WAlCN [P6₃mc, #186] was studied in DFT-r2SCAN, where its total magnetic moment equals 0.00 μB per formula unit.
K₃AcPu₂Te₆ [C2/m, #12] was studied in r2SCAN+rVV10, where its total magnetic moment per formula unit equals 0.00 μB.
Within r2SCAN+U, CsCoGe2O6 [P-31m] is found to have a magnetic moment per formula unit of 0.00 μB.
K2La4Al3Ta2WO18 [P-3] was studied in DFT-HSE06, where its total spin moment equals 0.00 μB/formula unit.
Within r2SCAN+rVV10, KHf₂V₃O₁₂ [R3̄c, #167] is found to have a total spin moment per formula unit of 0.00 μB.
KLiTe [P4/nmm, #129] was studied in r2SCAN+rVV10, where its total magnetic moment equals 0.00 μB per formula unit.
Ag₂O(SeO₄) [Pnnm, #58] was studied in DFT-r2SCAN, where its net magnetic moment per formula unit equals 0.00 μB.
Sr₃Ni₁₀O₁₇ [C2/m, #12] was studied in DFT-r2SCAN (remark: another spin order may be lower), where its net magnetic moment equals 3.18 μB/formula unit.